Simulation summary

## HfIrGe (space group P-62m)
PBEsol results
total magnetic moment per atom: 0.00 Bohr magnetons per atom

## K5Se3 (space group I4/m)
r2SCAN results
total magnetic moment per atom: 0.00 Bohr magnetons per atom